DFT results

Crystal & Space group & Case & Functional & Remark & Result \\
\hline
In4Te3 & Pnnm & at 300 K & r²SCAN+rVV10 & - & lattice thermal conductivity κ$_L$ 0.67 W/m·K; κ$_{lat}$ without phonon-isotope scattering 0.67 W/m·K; phonon thermal conductivity for a grain size of 100 nm 0.51 W/m·K; lattice heat diffusivity 0.52 mm²/s; heat capacity at constant volume (C$_v$) 1.27 MJ/(m³ K); C$_v$-weighted anharmonic phonon linewidth as % of frequency 3.6 \\
orthorhombic Rb(H$_2$SeO$_3$)(HSeO$_3$) & P2$_1$2$_1$2$_1$, No. 19 & - & r²SCAN & - & 2p orbital population per O atom (occupied states) 4.9; DOS-weighted average of E − E$_{VBM}$ over occupied O 2p states -2.94 eV \\
Sr2Ga2SiO7 & P21 & - & r²SCAN & - & elastic stiffness C11 150 GPa; elastic stiffness C12 59.5 GPa; elastic stiffness C13 58.8 GPa; elastic stiffness C22 179 GPa; elastic stiffness C23 78.2 GPa; elastic stiffness C33 176 GPa \\
orthorhombic Ca$_4$AuGa$_3$ & Pmm2, No. 25 & neutral V$_{\mathrm{Ca}}$ (next to 4 Au and 3 Ga), 32-site supercell, all Δμ = 0 relative to the elemental phases & HSE06 & doubtful: it includes the strain energy of another functional's geometry & E$_{form}$ 1.60 eV \\
monoclinic InGa$_2$AsSb$_2$ & Cm, No. 8 & (010) surface plane, 8.6-Å-thick slab & LDA & - & conduction band minimum below the vacuum level 3.98 eV \\
monoclinic Ba$_2$Sr$_3$Sb$_4$ & P2$_1$/c, No. 14 & - & r²SCAN+rVV10 & - & hull distance 0.0 meV per atom; crystal binding energy relative to isolated atoms 3.68 eV per atom; D$_{calc}$ 5.11 g/cm^3; formation energy with SOC -1.296 eV per atom \\
hexagonal V$_2$CuAl$_3$ & P6$_3$/mmc, No. 194 & - & r²SCAN & - & mean net atomic charge of V from Bader analysis 0.59 e; mean net atomic charge of Cu from Bader analysis -2.71 e \\
orthorhombic Eu$_2$ZnP$_2$ & Cmc2$_1$, No. 36 & - & r²SCAN & - & ε$_2$^inter(0.5 eV) 11; ε$_2$^inter(0.75 eV) 14; ε$_2$^inter(1 eV) 9.4; ε$_2$^inter(1.25 eV) 5.4; ε$_2$^inter(1.5 eV) 5.6; ε$_2$^inter(2 eV) 3.8 \\
Ge$_{0.44}$Si$_{0.26}$Se$_{0.3}$ glass & - & - & r²SCAN+rVV10 & a learned potential made the glass; this method failed its lab check; its conductivities tend to be low & κ$_{AF}$ at 600 K 0.262 W/m·K \\
rhombohedral Ti$_2$CuAl$_3$ & R$\bar{3}$m, No. 166 & neutral Ti$_{\mathrm{Cu}}$, calculated in a cell of 48 atoms & HISS & - & density of electronic states g(E) within roughly 0.4 eV on either side of the Fermi level 0.520 states/eV per atom \\
monoclinic CsRb$_2$Ir$_3$Se$_6$ & Cm, No. 8 & - & HSE06 & without LO-TO splitting & highest optical phonon frequency at Γ 227 cm-1 \\
monoclinic Tl$_2$Re$_3$S$_6$ & C2/c, No. 15 & - & r²SCAN & - & modulus of rigidity (G) 21.2 GPa; Young's modulus 54.5 GPa; ν 0.29; D$_{calc}$ 7.92 g/cm^3; bulk modulus (K) 42.3 GPa; elastic anisotropy (universal index) 0.64 \\